Hf1 Mg1 O3 (R-3, No. 148) / r2SCAN / elastic constant (C11): 308 GPa / elastic constant (C12): 137 GPa / elastic constant (C13): 83.2 GPa / elastic constant (C33): 246 GPa / elastic constant (C44): 75.6 GPa / elastic constant (C14): 12.8 GPa